DFT results

* TaCo5 (No. 65): r²SCAN lowest Γ-point phonon frequency excluding acoustic modes (imaginary reported as negative) 133.3 cm⁻¹
* Pt2AuZn3 (No. 123): MACE-MPA-0 (machine-learned potential) lowest Γ-point phonon frequency excluding acoustic modes (imaginary reported as negative) 43.87 cm⁻¹
* K2YO6Br (No. 225): MACE-MPA-0 (machine-learned potential) lowest Γ-point phonon frequency excluding acoustic modes (imaginary reported as negative) 114.0 cm⁻¹
* NaMgP (R-3m): PBEsol lowest Γ-point phonon frequency excluding acoustic modes (imaginary reported as negative) 122.3 cm⁻¹, mean phonon thermal conductivity κph at a temperature of 300 K 5.959 W/m-K, 300 K lattice thermal conductivity (LTC) transverse to the c axis 6.752 W/m-K, c-axis lattice thermal conductivity at 300 K 4.372 W/m-K, isotropic average of the lattice thermal conductivity tensor at 300 K in the absence of isotopic disorder 6.001 W/m-K
* Fr4ZnAs2 (No. 166): HSE06 lowest Γ-point phonon frequency excluding acoustic modes (imaginary reported as negative) 23.56 cm⁻¹
* Al7P2AsSb4 (No. 160): PET-OMAD-S (machine-learned potential) lowest Γ-point phonon frequency excluding acoustic modes (imaginary reported as negative) 31.47 cm⁻¹
* TaNb5Co2 (No. 139): HSE06 lowest Γ-point phonon frequency excluding acoustic modes (imaginary reported as negative) -44.46 cm⁻¹
* AgNCO (No. 63), -1% biaxial strain in the (100) plane: r2SCAN+D3(BJ) lowest Γ-point phonon frequency excluding acoustic modes (imaginary reported as negative) 14.74 cm⁻¹